crystal; space group; theory; result
KCrP2SeS6; C2; r²SCAN+rVV10; "band centre from the valence band top (filled shells, Se 4p) -2.65 eV; electrons per atom (filled shells, S 3p) 4.6; band centre from the valence band top (filled shells, S 3p) -2.46 eV"
Sc3SeBr4Cl3; P3m1; r²SCAN+rVV10; band centre from the valence band top (filled shells, Cl 3p) -2.38 eV
Tl3CuMn2Cl8; P-3m1; r²SCAN+U+rVV10; "band centre from the valence band top (filled shells, Mn 3d) -4.21 eV; electrons per atom (filled shells, Cl 3p) 5.6; band centre from the valence band top (filled shells, Cl 3p) -3.88 eV"
SrLaAgTeSe2; Cmcm; r²SCAN+rVV10; "band centre from the valence band top (filled shells, Te 5s) -10.59 eV; electrons per atom (filled shells, Te 5p) 4.9; band centre from the valence band top (filled shells, Te 5p) -2.01 eV; electrons per atom (filled shells, Se 4p) 4.9; band centre from the valence band top (filled shells, Se 4p) -2.06 eV"
Rb3NpS4; P2/c; r²SCAN+rVV10; band centre from the valence band top (filled shells, S 3p) -1.63 eV
RbLaZnSe3; Cmcm; r²SCAN+rVV10; "band centre from the valence band top (filled shells, Zn 3d) -6.18 eV; electrons per atom (filled shells, Se 4p) 4.9; band centre from the valence band top (filled shells, Se 4p) -1.39 eV"
Rb2PaS3; C2/m; r²SCAN+rVV10; band centre from the valence band top (filled shells, S 3p) -3.18 eV
BaNd2FeS5; I4/mcm; r2SCAN; band centre from the valence band top (filled shells, S 3p) -3.42 eV
Tl2CoI4; P21/m; r²SCAN+U+rVV10; band centre from the valence band top (filled shells, I 5p) -1.49 eV